{"compound": "TaPt2", "space_group": "#63", "method": "r2SCAN meta-GGA", "mass per unit volume [g/cc]": 19.64, "energy relative to competing phases [meV/atom]": -65, "cohesion energy [eV atom⁻¹]": 7.22, "Fermi-level density of states [per eV per atom]": 0.35}
{"compound": "BiCdS2Br", "space_group": "#12", "system": "indium at the cadmium position, lattice site 2a (0 0 0), growth environment most favourable for its incorporation", "method": "r2SCAN with HSE06 band edges", "charge-state +1 formation energy (EF at the VB maximum) [eV]": -1.56}
{"compound": "KCuCoBr5", "space_group": "#15", "method": "r2SCAN+U+rVV10", "me* [m0]": 7.50}
{"compound": "C8H4Cr2Te8P2", "space_group": "#64", "method": "rVV10", "cell volume per atom [Å^3/atom]": 21.2}
{"compound": "K4(CN)2S", "space_group": "#55", "method": "r2SCAN meta-GGA", "mass per unit volume [g/cc]": 1.63, "energy relative to competing phases [meV/atom]": 117, "cohesion energy [eV atom⁻¹]": 4.10}
{"compound": "barite-type barium selenate", "system": "mobile holes (h⁺)", "method": "HSE06 + SOC", "remark": "The holes are so heavy that they may hop rather than move in bands, which the calculation assumes", "peak relaxation-time-normalized power factor at 300 K [×10¹⁰ W/(m K² s)]": 11, "peak relaxation-time-normalized power factor at 600 K [×10¹⁰ W/(m K² s)]": 13, "peak relaxation-time-normalized power factor at 900 K [×10¹⁰ W/(m K² s)]": 13}
{"compound": "Rb2CaBrCl3", "space_group": "Immm", "method": "r2SCAN meta-GGA", "r2SCAN-calculated gap in the absence of spin-orbit effects [eV]": 5.41}
{"compound": "KLiTcBr6", "space_group": "P-31c", "method": "r2SCAN+rVV10 shifted to the HSE06 gap", "E_onset (direct absorption, α = 1/μm) [eV]": 2.92, "calculated absorption onset energy minus bandgap [eV]": 0.05, "E_onset (direct absorption, α = 10/μm) [eV]": 3.06, "linear absorption coefficient (direct transitions, 589 nm) [per μm]": 0.00, "ideal solar cell efficiency η (thickness L = 0.5 μm, direct absorption) [%]": 5.5}
{"compound": "V4AlSn", "space_group": "#65", "method": "r2SCAN + SOC", "MAE per unit volume [MJ/m³]": 0.069, "magnetocrystalline anisotropy energy [meV per magnetic atom]": 0.0099}
{"compound": "BaZr2As2O", "space_group": "#123", "method": "r2SCAN meta-GGA", "principal component of the electric field gradient at the barium site [×10²¹ V/m²]": -0.02, "principal component of the electric field gradient at the zirconium site [×10²¹ V/m²]": 14.2, "EFG asymmetry parameter η at the Zr site": 0.27, "magnitude of e²qQ/h at the Zr site [MHz]": 60.6, "maximum zirconium nuclear quadrupole resonance (NQR) frequency [MHz]": 17.9, "principal component of the electric field gradient at the arsenic site [×10²¹ V/m²]": -2.39}
{"compound": "C10H10O4Se2", "space_group": "P-1", "system": "on the lattice of C10H10O4S2", "method": "HSE06+D3", "avg. NN distance rNN [angstrom]": 1.184, "avg. NN distance at the Se site (2 neighbors) [angstrom]": 1.911}
{"compound": "Zr5Fe", "space_group": "#12", "method": "r2SCAN meta-GGA", "compression modulus [GPa]": 97}
{"compound": "Rh6Al5Si", "space_group": "#71", "method": "r2SCAN meta-GGA", "rhodium 4d occupation number per atom": 8.5, "normalized first moment of the occupied Rh 4d projected density of states about EF [eV]": -3.61, "aluminum 3p occupation number per atom": 2.0, "normalized first moment of the occupied Al 3p projected density of states about EF [eV]": -4.94, "silicon 3p occupation number per atom": 2.6, "normalized first moment of the occupied Si 3p projected density of states about EF [eV]": -5.45}
{"compound": "MnInAlF6", "space_group": "#149", "method": "r2SCAN+U", "principal component of the electric field gradient at the fluorine site [×10²¹ V/m²]": 5.49, "EFG asymmetry parameter η at the F site": 0.91}
{"compound": "TlCuThSe3", "space_group": "#63", "system": "niobium at the thorium position", "method": "r2SCAN+rVV10 with HSE06 band edges", "zero-phonon line for hole capture in charge state -1 [eV]": 1.28, "structural relaxation energy after a defect of charge -1 captures a hole [eV]": 0.26, "mean phonon energy Eph for capture of a hole by the -1 charge state [meV]": 21, "lower limit of the Huang-Rhys parameter for hole capture at q = -1": 12.4, "classical NMP hole-capture barrier (initial charge state -1) [eV]": 1.00, "free-to-bound emission peak (radiative hole capture, initial q = -1) [eV]": 1.02}
{"compound": "Na2In2Bi2Sb5As", "space_group": "#11", "system": "temperature: 600, bands: hse06, carriers: electrons, doping: 19", "method": "strained cells' stresses (r2SCAN)", "AMSET input longitudinal modulus [GPa]": 39}
{"compound": "TaCo5", "space_group": "Cmmm", "method": "r2SCAN + SOC", "spin-only saturation magnetization μ₀M_s [T]": 1.07}
{"compound": "C40 VSi2", "space_group": "P6222", "method": "DFT (PBEsol)", "basal-plane ρe-ph at 300 K [μΩ cm]": 61.81, "c-axis electron-phonon resistivity at 300 K [μΩ cm]": 32.59, "λ": 0.369, "mean free path le of conduction electrons at 300 K [nm]": 4.234, "measured": "resistivity = 59.6 μΩ cm (CrSi2 type, single crystal, in the basal plane, 298 K), resistivity = 34.1 μΩ cm (CrSi2 type, single crystal, along c, 298 K)"}
{"compound": "Cu2Al2SeS3", "space_group": "#5", "system": "aluminum vacancy, in the growth limit that most favours this defect", "method": "r2SCAN with HSE06 band edges", "remark": "further charges may be stable", "defect formation energy at mid-gap [eV]": 1.33}
{"compound": "Y4Ga2O9", "space_group": "#14", "system": "nitrogen at the oxygen position, 4e (0.32, 0.73, 0.39)", "method": "r2SCAN with HSE06 band edges", "trap level Et − Ev (3+/2+) [eV]": 1.09, "trap depth Ec − Et (3+/2+) [eV]": 4.24, "trap level Et − Ev (0/-) [eV]": 2.25, "trap depth Ec − Et (0/-) [eV]": 3.08}
{"compound": "Ag2MnTeO6", "space_group": "R3", "method": "r2SCAN+U", "total magnetic moment per atom [Bohr magnetons per atom]": 0.30}
{"compound": "HgMn(SeCN)4", "space_group": "I-4", "method": "r2SCAN meta-GGA", "Mn spin moment magnitude (with SOC) [μB]": 3.92}
{"compound": "lanthanum dicarbide", "space_group": "#71", "system": "(011) facet", "method": "r2SCAN+rVV10", "WF [eV]": 2.68}
{"compound": "La4ZrP5", "space_group": "#79", "method": "r2SCAN+rVV10", "La 5d partial density of states at the Fermi level per eV per La atom": 0.30, "La 4f partial density of states at the Fermi level per eV per La atom": 0.044, "Zr 4d partial density of states at the Fermi level per eV per Zr atom": 0.40, "P 3p partial density of states at the Fermi level per eV per P atom": 0.081}